First-principles data

When Ba2AgN [R3m] is calculated with r²SCAN+rVV10, the shear modulus is 13.6 GPa, the modulus of elasticity is 36.0 GPa, the lateral contraction ratio ν is 0.33, the ρ is 5.83 g/cm³, the bulk modulus of elasticity is 34.4 GPa and the universal anisotropy index A^U is 0.96. When VNi3Zn2 [P4/mmm] is calculated with r2SCAN meta-GGA, the shear modulus is 78.8 GPa, the modulus of elasticity is 207 GPa, the lateral contraction ratio ν is 0.31, the ρ is 8.55 g/cm³, the bulk modulus of elasticity is 186 GPa and the universal anisotropy index A^U is 1.3. When Y2RhIrGe2 [Pmc21] is calculated with r2SCAN meta-GGA, the shear modulus is 66.5 GPa, the modulus of elasticity is 171 GPa, the lateral contraction ratio ν is 0.29, the ρ is 9.16 g/cm³, the bulk modulus of elasticity is 135 GPa and the universal anisotropy index A^U is 0.36. We ran r2SCAN meta-GGA on Zr3Pd4Cu2 [C2/m] and found that its shear modulus is 50.5 GPa, its modulus of elasticity is 136 GPa, its lateral contraction ratio ν is 0.35, its ρ is 9.20 g/cm³, its bulk modulus of elasticity is 153 GPa and its universal anisotropy index A^U is 1.2. We ran r2SCAN meta-GGA on SrCa2WN4 [Pmn21] and found that its shear modulus is 28.0 GPa, its modulus of elasticity is 75.7 GPa, its lateral contraction ratio ν is 0.35, its ρ is 4.83 g/cm³, its bulk modulus of elasticity is 76.3 GPa and its universal anisotropy index A^U is 1.8. We ran r²SCAN+U on KFeF3 [Cmmm] and found that its shear modulus is 25.6 GPa, its modulus of elasticity is 69.3 GPa, its lateral contraction ratio ν is 0.35, its ρ is 3.61 g/cm³, its bulk modulus of elasticity is 77.6 GPa and its universal anisotropy index A^U is 1.3. When TlFeF4 [C2/c] is calculated with r²SCAN+U, the shear modulus is 18.0 GPa, the modulus of elasticity is 46.6 GPa, the lateral contraction ratio ν is 0.29, the ρ is 6.17 g/cm³, the bulk modulus of elasticity is 36.9 GPa and the universal anisotropy index A^U is 5.9. We ran r2SCAN meta-GGA on AlTa3(PO4)6 [R3] and found that its shear modulus is 49.0 GPa, its modulus of elasticity is 125 GPa, its lateral contraction ratio ν is 0.27, its ρ is 4.03 g/cm³, its bulk modulus of elasticity is 81.2 GPa and its universal anisotropy index A^U is 1.9.